Computed values

crystal  space group  system  method  remark  result
rhombohedral Al2(CN2)3  R-3c, no. 167  interstitial N  r2SCAN with HSE06 band edges  -  full width at half maximum of the emission band at 300 K for hole capture at charge -1 0.78 eV
La3Pt2ZnIn3  P-62m  -  r²SCAN  -  average Bader volume of La 22.2 Å3; average Bader volume of Pt 28.6 Å3; average Bader volume of Zn 19.4 Å3; average Bader volume of In 24.8 Å3
tetragonal K2Mg2AsP  P4mm, no. 99  -  r2SCAN with spin–orbit coupling  -  valence-band spin-splitting energy 0.00 meV; conduction-band spin splitting 0.00 meV
Cu3MgV4O14  P1  -  Meep, on r2SCAN+U with the gap of HSE06  -  wire-grid extinction ratio (ER) at λ = 248 nm 14.0 dB; transmission of the wire grid at 248 nm 62 %
orthorhombic LaYPtAu  Amm2, no. 38  -  r²SCAN  -  worst-axis resistivity scaling figure of merit ρ_0 × λ 21.9 ×10⁻¹⁶ Ω m²
amorphous Y2O3  -  interstitial O  HSE06  this method missed its lab check; a learned potential made the glass; only 3 of 6 sites gave a value  σ[ε_vert(+1→0) − E_VBM] over sites 0.53 eV
RbMnVO4  P63  -  r2SCAN+U  -  band gap pressure coefficient -71.3 meV/GPa; calculated ∂E_g/∂(ln V) 2.32 eV; calculated V(∂E_g^dir/∂V) 2.32 eV; logarithmic volume derivative of the magnetic moment 0.01; K 32.6 GPa
triclinic C28H30O2S2  P-1, no. 2  -  TASK  -  effective mass of electrons 2.06 m_e
monoclinic Hf2ZrPd4As4  Pm, no. 6  -  r²SCAN  -  worst-axis resistivity scaling figure of merit ρ_0 × λ 331 ×10⁻¹⁶ Ω m²
monoclinic BaTi5O11  P21/c, no. 14  C dopant on an O site, at (0.21, 0.57, 0.67) on a 4e lattice site  HSE06  further charges may be stable  (4+/0) thermodynamic transition level above the valence band edge 3.45 eV; (4+/0) thermodynamic transition level below the conduction band edge 0.91 eV; (0/2-) thermodynamic transition level above the valence band edge 3.45 eV; (0/2-) thermodynamic transition level below the conduction band edge 0.91 eV
rhombohedral BaSbO3  R-3, no. 148  -  r2SCAN-L  -  volume 15 Å³ per atom
monoclinic PdGa2Sn  P21/m, no. 11  -  r²SCAN  -  imaginary part of the interband dielectric function at 3 eV 13; imaginary part of the interband dielectric function at 5 eV 6.4